Compound  Symmetry  Case  Functional  Remark  Result
CaMg₂NBi  P4/mmm, #123  constrained to the CaMg₂NSb lattice  MN15  -  calculated energy gap 1.8 eV
CsGdZnTe₃  Cmcm, #63  -  r2SCAN+rVV10  -  B/G 1.59; longitudinal sound velocity 2.69 km s⁻¹; S-wave velocity VS 1.57 km s⁻¹; average speed of sound 1.74 km s⁻¹; θ_Debye 157 K; minimal lattice thermal conductivity (k_min) 0.30 W/(m·K)
LaNi₂PtB  Imma, #74  -  r2SCAN  -  rigidity modulus 53.5 GPa; elastic modulus (E) 142 GPa; Poisson's ratio 0.33; theoretical density 9.80 g/cm³; bulk modulus 137 GPa; universal elastic anisotropy index 0.19
H₂MnPO₅  C2/c, #15  -  r2SCAN  not the ground state  highest spin moment of any atom 3.454 μ_B
FeB-type HfSi  -  -  PBEsol + spin-orbit coupling  -  relative increase in electrical resistivity with temperature at room temperature 0.39 % per K; resistivity ρ at T = 77 K 3.2 μΩ-cm; 8 nm wire resistivity at room temperature along the best of three axes 65 μΩ-cm; current-weighted electron mean free path at room temperature 17 nm; Drude momentum relaxation time at room temperature 35 fs; Wiedemann–Franz estimate of κe at room temperature 30 W/(m·K)
RbYTe₂O₈  C2/c, #15  -  r2SCAN  -  electron effective mass m* 0.54 m₀
Ti₂TaGaC₂  P6₃/mmc, #194  -  r2SCAN  -  DOS at the Fermi level 0.35 per eV per atom
Hf₅Nb  P-62m, #189  -  r2SCAN  -  Hf 5d PDOS at EF (states/eV/Hf atom) 0.95; Nb 4d PDOS at EF (states/eV/Nb atom) 1.27
Cr(110) bonded to BaO-terminated BaTiO₃(001)  -  -  r2SCAN+rVV10 with HSE06 band edges  the interface didn't stay intact  n-type Schottky barrier height 0.50 eV
Y3Pt  Pnma  (100) surface, ending in Y over Pt  r2SCAN  -  isotropic part of the surface stress tensor (positive for tension) 1.1 N/m
TaCo5  Cmmm  -  PBEsol  -  mean density of states in a window of roughly ±0.4 eV centred on EF 1.123 states/eV per atom; spin polarization ratio near the Fermi energy -32.78 %; highest spin moment of any atom 1.236 μ_B
K₂InTiI₆  P1, #1  -  r2SCAN+U+rVV10 shifted to the HSE06 gap  -  long-wavelength refractive index 2.18; electronic contribution to the dielectric constant 4.76; refractive index at 589 nm 2.13; birefringence in the long-wavelength limit 0.092; birefringence at a wavelength of 589 nm 0.372; direct optical absorption onset E_onset at 1 μm⁻¹ 1.82 eV